Simulation summary

r2SCAN+rVV10 predicts that LiGdBr4 [I4_1/a] has a volume of 27.0 Å^3/atom.
r2SCAN+rVV10 gives CsCeSnS4 [P2_1/m] a n(Cs 5p) per atom summed over filled states of 6.0, a barycentre of the filled part of the Cs 5p band referenced to the valence band edge Ev of -8.76 eV, a n(Ce 5d) per atom summed over filled states of 1.6, a n(Ce 4f) per atom summed over filled states of 1.2, a barycentre of the filled part of the Ce 4f band referenced to the valence band edge Ev of -0.26 eV and a n(Sn 5s) per atom summed over filled states of 1.1.
SevenNet-0 (machine-learned potential) predicts that SmMn2Sn2 [I4/mmm] (remark: not the ground state) has a formation energy of -0.18 eV/atom.
r²SCAN gives Li4CdGe2S7 [Cc] an energy offset between the first and second valence bands of 0.01 eV.
r2SCAN+rVV10 gives Sn4TeS3 [Pmn21] a hole effective mass along the c axis of 0.10 m0, a b-axis hole effective mass of 0.52 m0 and a mh* along a of 2.0 m0.
r²SCAN predicts that LaAu2Al [Pnma] has an Al quadrupolar coupling constant CQ (absolute value) of 2.54 MHz and a highest zero-field quadrupole resonance frequency of the Al nuclei of 0.722 MHz.
r²SCAN predicts that Ta4AlB10 [P6/mmm] has an optical dielectric constant (real part, 633 nm) of -11 and an imaginary part of the dielectric constant at a wavelength of 633 nm of 22.
HSE gives KCa(CO3)F [P-6m2] an ion-clamped dielectric constant of 2.27, a RI of 1.51, a double refraction of 0.111, a below-gap reflectance of 0.041 and a clamped-ion polarisability of 7.06 Å³ per formula unit.
r2SCAN+rVV10 gives C2H8N8O6Sr [C2/c] a n(H 1s) per atom summed over filled states of 0.4 and a barycentre of the filled part of the H 1s band referenced to the valence band edge Ev of -7.00 eV.
HSE gives GeCu2O4 [C2/c] a calculated band gap of 3.18 eV.
r²SCAN gives CaIn2Ga4 [Cmcm] an unscreened Drude ħω_p of 4.82 eV, a smallest principal value of unscreened ħω_p of 2.41 eV, a lowest plasmon energy of 12.57 eV, a plasmonic quality factor −ε1/ε2 at 633 nm of 0.12, a total solar absorptance of an opaque surface of 34 % and a VLT (10 nm film) of 12 %.
PET-OMat-S (machine-learned potential) gives ReCrB2 [Amm2] a formation energy of -0.35 eV/atom.